Calculated properties

crystal	symmetry	case	functional	result
NaTl2AgI4	P2/m	-	r2SCAN+rVV10	mean Bader charge (Na) 0.86 e; mean Bader charge (Tl) 0.58 e; mean Bader charge (Ag) 0.42 e; mean Bader charge (I) -0.61 e
W2Pt4Ni3	C2/m	+1.2% uniaxial strain along [100]	DFT-r2SCAN	density of states within about 0.2 eV of the Fermi level 0.446 states/eV per atom; energy relative to the unstrained cell 1.638 meV/atom; uniaxial stress, positive in tension 3.192 GPa
BaSi5PN9	Cm	-	DD-RSH-CAM with spin-orbit coupling	calculated band gap 6.2 eV
RbNa₂LiF₄	Cmcm	-	DFT-r2SCAN	energy above hull 22 meV/atom; cohesive energy 3.96 eV/atom; density 3.23 g/cm³